Calculated properties

With r2SCAN+U fit to orders, Monte Carlo, we obtain for LiCoO2 (Pna21) a Néel temperature by the fit to orders of 325 K.